Computed values

AuCuAl (F-43m) was studied in PBEsol, where its calculated energy band gap equals 0.0 eV.
Within HSE06, kyanite-type Al2GeO5 (P-1) is found to have a calculated energy band gap of 6.0 eV.
Within PBEsol, ordered AlAs₀.₅P₀.₅ (P4̄m2) is found to have a calculated energy band gap of 1.1 eV.
As₂Ga₅PS₃ (Pmm2) was studied in HSE06, where its calculated energy band gap equals 2.1 eV.